r²SCAN+rVV10 gives Na$_{2}$PdBr$_{5}$ (Cmcm, #63) an E$_{form}$ of -1.0 eV per atom.
r²SCAN+U predicts that Ca$_{2}$Ta$_{2}$VO$_{8}$ (C2/c, #15) has an E$_{form}$ of -3.1 eV per atom.
hybrid DFT (HSE06) predicts that In$_{2}$GaAlS$_{6}$ (C2/c, #15) has a calculated minimum direct energy gap of 2.24 eV and a calculated E$_{g}$^SOC of 2.24 eV.
DFT (r2SCAN) predicts that La$_{3}$PdIn$_{5}$ (P$\bar{6}$2m, #189) has an interband part of Im ε(ω) at a photon energy of 3 eV of 11 and an interband part of Im ε(ω) at a photon energy of 5 eV of 7.6.
DFT-LDA predicts that C$_{5}$H$_{5}$BrIN (P2$_{1}$/m, #11) (remark: doubtful: it includes the strain energy of another functional's geometry) has an E$_{form}$ of -0.2 eV per atom.
DFT (r2SCAN) gives a self-trapped hole in rutile GeO2 (P42/mnm) a trapping energy E$_{trap}$ of 0.02 eV, an energy level above the valence band maximum of 0.82 eV and a distortion energy E$_{dist}$ of 0.80 eV.
DFT (r2SCAN) gives SnTaSe2 (C2) a ρ × λ (worst axis) of 44.2 ×10⁻¹⁶ Ω m².
DFT (r2SCAN) gives Y$_{4}$InGaN$_{2}$ (P$\bar{6}$m2, #187) a B$_{0}$ of 93 GPa.
hybrid DFT (HSE06) predicts that Li$_{4}$CrO$_{4}$ (Cmcm, #63) has a calculated band gap E$_{g}$ of 3.3 eV.
DFT (r2SCAN) gives Nb$_{2}$V$_{3}$Ni (P6$_{3}$/mmc, #194) a ρ × λ (worst axis) of 12.8 ×10⁻¹⁶ Ω m².
DFT (r2SCAN) predicts that SrPd$_{4}$AlSn$_{2}$ (R$\bar{3}$m, #166) has an E$_{form}$ of -0.7 eV per atom.
hybrid DFT (HSE06) gives RhNi$_{4}$ (I4/m, #87) (remark: doubtful: it includes the strain energy of another functional's geometry) an E$_{form}$ of -0.1 eV per atom.